## single-layer WSSe (Se side down)/Mo(111)
r2SCAN+rVV10 results
unrelaxed work of separation: 1.101 J/m²
spacing: 2.288 Å
work function of the contact: 4.076 eV
change of vacuum level on adding the sheet: 0.645 eV

## single-layer α-In2Se3 (tetrahedral In down)/Td-WTe2
r2SCAN+rVV10 results
unrelaxed work of separation: 0.228 J/m²
spacing: 3.48 Å
work function of the contact: 4.73 eV
change of vacuum level on adding the sheet: 1.40 eV

## monolayer PtSe2 on IrTe2
r2SCAN+rVV10 results
unrelaxed work of separation: 0.349 J/m²
spacing: 3.16 Å
work function of the contact: 5.14 eV

## single-layer ZrSe3/Y(0001)
r2SCAN+rVV10 results
remark: the sheet didn't stay whole
unrelaxed work of separation: 5.28 J/m²
spacing: 1.98 Å
work function of the contact: 3.36 eV
change of vacuum level on adding the sheet: 1.93 eV

## monolayer ZrS2 on NbSe2
r2SCAN+rVV10 results
unrelaxed work of separation: 0.258 J/m²
spacing: 3.308 Å
work function of the contact: 5.758 eV
change of vacuum level on adding the sheet: -0.013 eV

## single-layer PtSe2/In(101)
r2SCAN+rVV10 results
unrelaxed work of separation: 0.556 J/m²
spacing: 2.865 Å
work function of the contact: 3.880 eV
change of vacuum level on adding the sheet: 0.809 eV

## single-layer GaS/Ti2CCl2
r2SCAN+rVV10 results
unrelaxed work of separation: 0.232 J/m²
spacing: 3.425 Å
work function of the contact: 4.540 eV
change of vacuum level on adding the sheet: 0.039 eV

## single-layer α-In2Se3 (tetrahedral In down)/NbS2
r2SCAN+rVV10 results
unrelaxed work of separation: 0.277 J/m²
spacing: 3.293 Å
work function of the contact: 6.296 eV
change of vacuum level on adding the sheet: 0.381 eV

## single-layer phosphorene/Al(110)
r2SCAN+rVV10 results
unrelaxed work of separation: 0.940 J/m²
spacing: 2.49 Å
work function of the contact: 4.15 eV

## single-layer arsenene/Zn(0001)
r2SCAN+rVV10 results
unrelaxed work of separation: 0.504 J/m²
spacing: 3.006 Å
work function of the contact: 4.324 eV

## single-layer BiOCl/TaSe2
r2SCAN+rVV10 results
unrelaxed work of separation: 0.228 J/m²
spacing: 3.296 Å
work function of the contact: 5.593 eV

## monolayer TiS3 on Al(111)
r2SCAN+rVV10 results
remark: the sheet didn't stay whole
unrelaxed work of separation: 1.575 J/m²
spacing: 2.391 Å
work function of the contact: 4.063 eV

## single-layer phosphorene/Ta(110)
r2SCAN+rVV10 results
remark: the sheet didn't stay whole
unrelaxed work of separation: 5.31 J/m²
spacing: 1.75 Å
work function of the contact: 4.99 eV
change of vacuum level on adding the sheet: -1.15 eV

## single-layer GeS/AuAl2(111)
r2SCAN+rVV10 results
remark: the sheet didn't stay whole
unrelaxed work of separation: 1.140 J/m²
spacing: 2.331 Å
work function of the contact: 4.401 eV

## monolayer ZrS3 on Ag(110)
r2SCAN+rVV10 results
unrelaxed work of separation: 0.702 J/m²
spacing: 2.474 Å
work function of the contact: 4.161 eV
change of vacuum level on adding the sheet: 0.532 eV

## single-layer GeS/Ti2CCl2
r2SCAN+rVV10 results
unrelaxed work of separation: 0.276 J/m²
spacing: 3.20 Å
work function of the contact: 4.63 eV
change of vacuum level on adding the sheet: 0.105 eV

## single-layer MoSe2/Ag(110)
r2SCAN+rVV10 results
unrelaxed work of separation: 0.782 J/m²
spacing: 2.586 Å
work function of the contact: 4.149 eV

## single-layer phosphorene/ZrSiS
r2SCAN+rVV10 results
unrelaxed work of separation: 0.307 J/m²
spacing: 3.324 Å
work function of the contact: 4.821 eV
change of vacuum level on adding the sheet: -0.041 eV

## monolayer GaSe on Cu(111)
r2SCAN+rVV10 results
unrelaxed work of separation: 0.658 J/m²
spacing: 2.51 Å
work function of the contact: 4.96 eV
change of vacuum level on adding the sheet: -0.937 eV

## single-layer Bi2Se3/Pd(111)
r2SCAN+rVV10 results
remark: the sheet didn't stay whole
unrelaxed work of separation: 1.819 J/m²
spacing: 2.119 Å
work function of the contact: 5.328 eV
change of vacuum level on adding the sheet: -0.293 eV

## single-layer MoTe2/NbC(100)
r2SCAN+rVV10 results
unrelaxed work of separation: 0.797 J/m²
spacing: 3.065 Å
work function of the contact: 3.684 eV
change of vacuum level on adding the sheet: 0.244 eV

## single-layer BiOCl/HfTe2
r2SCAN+rVV10 results
unrelaxed work of separation: 0.206 J/m²
spacing: 3.439 Å
work function of the contact: 4.852 eV
change of vacuum level on adding the sheet: -0.013 eV

## single-layer WSi2N4/PtTe2
r2SCAN+rVV10 results
unrelaxed work of separation: 0.274 J/m²
spacing: 3.542 Å
work function of the contact: 4.419 eV
change of vacuum level on adding the sheet: -0.184 eV

## monolayer GaSe on Ti(11-20)
r2SCAN+rVV10 results
remark: the sheet didn't stay whole
unrelaxed work of separation: 4.784 J/m²
spacing: 1.741 Å
work function of the contact: 3.253 eV
change of vacuum level on adding the sheet: 1.769 eV

## single-layer SnS/IrO2(110)
r2SCAN+rVV10 results
remark: the sheet didn't stay whole
unrelaxed work of separation: 2.598 J/m²
spacing: 1.534 Å
work function of the contact: 6.084 eV
change of vacuum level on adding the sheet: -1.810 eV

## single-layer InSe/Al(111)
r2SCAN+rVV10 results
unrelaxed work of separation: 0.343 J/m²
spacing: 3.24 Å
work function of the contact: 4.16 eV
change of vacuum level on adding the sheet: 0.145 eV

## single-layer MoSe2/Ti(10-11)
r2SCAN+rVV10 results
remark: the sheet didn't stay whole
unrelaxed work of separation: 2.75 J/m²
spacing: 1.83 Å
work function of the contact: 4.13 eV
change of vacuum level on adding the sheet: 0.535 eV

## single-layer ZrSe2/Pd(110)
r2SCAN+rVV10 results
unrelaxed work of separation: 1.59 J/m²
spacing: 2.00 Å
work function of the contact: 4.82 eV

## single-layer α-In2Se3 (tetrahedral In down)/Pt(100)
r2SCAN+rVV10 results
remark: the sheet didn't stay whole
unrelaxed work of separation: 2.947 J/m²
spacing: 2.039 Å
work function of the contact: 5.801 eV
change of vacuum level on adding the sheet: -0.515 eV

## single-layer MoSe2/NiTe2
r2SCAN+rVV10 results
unrelaxed work of separation: 0.300 J/m²
spacing: 3.52 Å
work function of the contact: 4.666 eV
change of vacuum level on adding the sheet: -0.036 eV

## single-layer MoS2/PdBi2
r2SCAN+rVV10 results
unrelaxed work of separation: 0.375 J/m²
spacing: 3.395 Å
work function of the contact: 3.806 eV
change of vacuum level on adding the sheet: 0.672 eV

## single-layer SnSe/Mg(0001)
r2SCAN+rVV10 results
unrelaxed work of separation: 0.651 J/m²
spacing: 2.83 Å
work function of the contact: 3.89 eV
change of vacuum level on adding the sheet: 0.107 eV